First-principles data

| compound | space group | theory | remark | result |
|---|---|---|---|---|
| MgPdAu6 | Fmmm | PET-OMat-S (machine-learned potential) | - | cell volume V 558.8 Å³; number of atoms in the cell 32 |
| Tl2TcFCl5 | I4mm | PBEsol | - | cell volume V 429.9 Å³; number of atoms in the cell 18 |
| ZnGa2S2Te2 | C2 | PBEsol | - | cell volume V (Z = 2) 352.3 Å³ |
| Mo2PtPd3 | Pmm2 | PBEsol | - | cell volume V (6 atoms) 87.67 Å³ |
| PbTiCl3I3 | P3 | PBE+D3(BJ) | - | cell volume V 271.6 Å³; number of atoms in the cell 8 |
| orthorhombic platinum monosilicide | - | PBE | - | cell volume V 123.4 Å³; number of formula units Z 4; volume per atom 15.42 Å³ |
| LaNi2B2C (lanthanum nickel borocarbide) | I4/mmm | PBEsol | - | cell volume V (12 atoms) 136.5 Å³ |
| LuBiTi2O6 | P4/mmm | PET-OMat-S (machine-learned potential) | - | cell volume V (10 atoms) 121.0 Å³; volume per atom 12.10 Å³ |
| Ni5SnP | P4/mmm | PBEsol | - | cell volume V (Z = 1) 84.16 Å³; volume per atom 12.02 Å³ |
| CuPS3 | P1 | PBEsol | - | cell volume V (Z = 2) 204.5 Å³ |
| Cs2PdTe2 | Immm | PET-OMAD-S (machine-learned potential) | - | cell volume V (10 atoms) 371.1 Å³ |
| AgCuIn2S2Te2 | C2 | optPBE-vdW | - | cell volume V 454.1 Å³; number of atoms in the cell 16 |
| MnPt2Sb | I4/mmm | LDA | - | cell volume V (8 atoms) 124.8 Å³ |
| Fe4PdPtB4 | P4/m | r²SCAN | - | cell volume V (10 atoms) 98.67 Å³ |
| MnFe2Ga3 | P4/mmm | r²SCAN | - | cell volume V 79.50 Å³; number of formula units Z 1 |
| Ti2V3C4 | C2/m | r²SCAN | - | cell volume V 184.7 Å³; number of atoms in the cell 18; volume per atom 10.26 Å³ |
| MgMnN2 | Pnma | r²SCAN | - | cell volume V (16 atoms) 171.8 Å³ |
| RuCoSi4 | R-3m | PBEsol | - | cell volume V (hexagonal axes) 245.0 Å³; number of formula units Z 3 |
| YCuF6 | R-3 | HSE06 | doubtful: it relaxed to a cell whose proportions differ from the given one's by over 8% | cell volume V (hexagonal axes, Z = 3) 364.2 Å³ |
| Rb2ReBr6 | Fm-3m | PBEsol | not the ground state | cell volume V 1138 Å³; number of atoms in the cell 36; volume per atom 31.61 Å³ |
| Sr2TeO | P4/mmm | LDA | - | cell volume V (Z = 1) 108.8 Å³ |
| fcc gold | - | r2SCAN+D3(BJ) | - | cell volume V (4 atoms) 68.98 Å³; volume per atom 17.25 Å³ |
| ilmenite-type ZnSnO3 | R-3 | r²SCAN | - | cell volume V (hexagonal axes, 30 atoms) 342.0 Å³ |
| Rh2GaBi | P63/mmc | r²SCAN | - | cell volume V 139.6 Å³; number of formula units Z 2; volume per atom 17.45 Å³ |
| Zr4CuNi | I422 | r²SCAN | - | cell volume V (Z = 2) 223.6 Å³ |
| PbSnHg2Se4 | R3m | PET-OMat-S (machine-learned potential) | - | cell volume V (hexagonal axes, 24 atoms) 639.4 Å³; volume per atom 26.64 Å³ |
| graphite (C) | P63/mmc | optB88-vdW | - | cell volume V 35.51 Å³; number of atoms in the cell 4 |
| Co3Ni3PdZn | P4mm | MACE-MPA-0 (machine-learned potential) | - | cell volume V 95.19 Å³; number of formula units Z 1; volume per atom 11.90 Å³ |
| Ge3N4 (trigermanium tetranitride) | Pnma | r²SCAN | - | cell volume V 285.3 Å³; number of formula units Z 4 |
| Na2SrCaCl6 | R3 | r2SCAN+rVV10 | - | cell volume V (hexagonal axes) 806.1 Å³; number of formula units Z 3 |
| Pb2TiSnO6 | Pmm2 | SevenNet-l3i5 (machine-learned potential) | - | cell volume V 137.9 Å³; number of atoms in the cell 10 |
| Na3B6O10Br | Pnma | r²SCAN | - | cell volume V 948.8 Å³; number of atoms in the cell 80 |